ordered Cd₀.₅Hg₀.₅S (Pmc2₁) / AM05 / computed energy gap 0.3 eV